## Mn$_{3}$Sr$_{4}$O$_{10}$ (space group Cmce), temperature: 300, mass of: Sr, mass: 137.3
Boltzmann equation in r2SCAN+U, with Sr's mass set to 137.3 results
remark: without scattering by spins
r2SCAN+U Boltzmann-transport lattice thermal conductivity κ$_{lat}$ at 300 K, averaged over x, y and z, with the mass of one element artificially changed: 1.79 W/m·K
largest principal value of the r2SCAN+U BTE lattice thermal conductivity tensor at 300 K after mass substitution on one element: 2.36 W/m·K
κ$_{lat}$ along the lowest-conductivity axis (T = 300 K, BTE, r²SCAN+U, mass of one atomic species changed): 1.13 W/m·K
ratio of highest to lowest directional lattice thermal conductivity at 300 K from the Boltzmann transport equation with r2SCAN+U and a modified atomic mass for one element: 2.09
r2SCAN+U BTE mean phonon thermal conductivity κ$_{ph}$ at 300 K with no isotope disorder and the mass of one element substituted: 1.79 W/m·K
lattice thermal conductivity along the a axis at 300 K from the Boltzmann transport equation using r²SCAN+U, with the mass of one element altered: 2.36 W/m·K